Calculated properties

compound  space group  theory  result
K2NiH4  I4/mmm  r2SCAN  unit cell volume (Z = 2) 179.0 Å³; volume per atom 12.79 Å³
hexagonal Ni$_2$Ge (dinickel germanide)  P6$_3$/mmc, #194  LDA  unit cell volume 66.19 Å³; number of atoms in the cell 6
trigonal strontium aluminum silicide (SrAl$_2$Si$_2$)  P$\bar{3}$m1, #164  PET-OMat-S (machine-learned potential)  unit cell volume (5 atoms) 114.4 Å³
trigonal scandium indium aluminum nitride (ScInAlN$_3$)  P3m1, #156  LDA  unit-cell volume (Z = 1) 63.06 Å³; volume per atom 10.51 Å³
rhombohedral Sc$_2$SiSe  R$\bar{3}$m, #166  SevenNet-0 (machine-learned potential)  volume of the unit cell (hexagonal axes) 249.1 Å³; number of formula units Z 3
tetragonal magnesium platinum silicide (MgPtSi)  P4/nmm, #129  PET-OMAD-S (machine-learned potential)  unit-cell volume (Z = 2) 103.8 Å³
trigonal francium magnesium zinc iodide (Fr$_2$MgZnI$_6$)  P$\bar{3}$m1, #164  r2SCAN  unit cell volume (10 atoms) 419.7 Å³
monoclinic Ru-Cu compound RuCu$_5$  C2/m, #12  PBEsol  volume of the conventional unit cell 141.1 Å³; number of formula units Z 2